{"formula": "Ce2Pt3Ge5", "sg": "Ibam", "xc": "DFT-r2SCAN", "unit cell volume [Å³]": 771.6, "number of atoms in the cell": 40, "volume per atom [Å³]": 19.29}
{"formula": "Cs3CoS3", "sg": "Cmcm", "xc": "DFT-r2SCAN", "unit cell volume [Å³]": 1076, "number of formula units Z": 4, "volume per atom [Å³]": 38.44}
{"formula": "YLuOs₄Si₄", "sg": "Cmmm", "xc": "DFT-PBEsol", "unit cell volume (20 atoms) [Å³]": 325.5}
{"formula": "table salt", "sg": "P6₃/mmc", "xc": "DFT-HSE06", "unit cell volume (4 atoms) [Å³]": 109.8, "volume per atom [Å³]": 27.44}
{"formula": "BeSi₂Sb₂", "sg": "Pmma", "xc": "r2SCAN+rVV10", "unit cell volume (Z = 16) [Å³]": 1858}
{"formula": "Ba₂Te₂SeS", "sg": "P1", "xc": "optB88-vdW", "unit cell volume [Å³]": 222.6, "number of formula units Z": 1, "volume per atom [Å³]": 37.10}
{"formula": "Ba₂PbBr₃I₃", "sg": "P6̄2m", "xc": "DFT-PBEsol", "unit cell volume [Å³]": 304.8, "number of atoms in the cell": 9, "volume per atom [Å³]": 33.86}
{"formula": "CaWN₂", "sg": "P2₁/m", "xc": "DFT-r2SCAN", "unit cell volume (Z = 2) [Å³]": 92.24, "volume per atom [Å³]": 11.53}
{"formula": "SnSi₃C₂Ge₂", "sg": "Cm", "xc": "GFN1-xTB (tight binding)", "unit cell volume (16 atoms) [Å³]": 271.6}
{"formula": "MnLi2Sn", "sg": "Fm-3m", "xc": "DFT (LDA)", "unit cell volume (Z = 4) [Å³]": 237.0}
{"formula": "MgPtNiIn", "sg": "F4̄3m", "xc": "PET-OMAD-S (machine-learned potential)", "unit cell volume [Å³]": 246.8, "number of atoms in the cell": 16}
{"formula": "Y₄C₃Br₄", "sg": "P1̄", "xc": "r2SCAN+D4", "unit cell volume [Å³]": 257.0, "number of atoms in the cell": 11}
{"formula": "Mn₁₂Ni₉Tl₂P₆", "sg": "Fm3̄m", "xc": "DFT-PBE", "unit cell volume [Å³]": 1373, "number of atoms in the cell": 116}
{"formula": "K3VO4", "sg": "I-42m", "xc": "DFT-r2SCAN", "unit cell volume (16 atoms) [Å³]": 321.1}
{"formula": "ZrVCoAl", "sg": "F4̄3m", "xc": "DFT-PBE", "unit cell volume [Å³]": 244.5, "number of atoms in the cell": 16}
{"formula": "Mg₂AgAu₃Zn₁₀", "sg": "Cm", "xc": "DFT-PBEsol", "unit cell volume [Å³]": 502.0, "number of formula units Z": 2}
{"formula": "Si7Ge", "sg": "P-43m", "xc": "DFT-PBE", "unit cell volume [Å³]": 166.7, "number of atoms in the cell": 8}
{"formula": "InCuAl2O4", "sg": "P-6m2", "xc": "DFT (LDA)", "unit cell volume (Z = 1) [Å³]": 84.18}
{"formula": "WReO₆", "sg": "Pmma", "xc": "rev-vdW-DF2", "unit cell volume [Å³]": 200.7, "number of formula units Z": 2}
{"formula": "LuPdPb", "sg": "F4̄3m", "xc": "r2SCAN+rVV10", "unit cell volume [Å³]": 283.8, "number of formula units Z": 4}
{"formula": "SrNiRuGe2", "sg": "I-4m2", "xc": "DFT-PBEsol", "unit cell volume (10 atoms) [Å³]": 179.7}
{"formula": "KFeTa₂O₆", "sg": "Fm3̄m", "xc": "DFT-r2SCAN", "remark": "not the ground state", "unit cell volume (40 atoms) [Å³]": 500.9}
{"formula": "corundum-type In2O3", "sg": "R-3c", "xc": "PET-MAD-S 1.6 (machine-learned potential)", "unit cell volume (hexagonal axes) [Å³]": 382.1, "number of atoms in the cell": 30}
{"formula": "Ti₈N₅", "sg": "P4̄m2", "xc": "DFT-PBEsol", "unit cell volume (13 atoms) [Å³]": 147.2}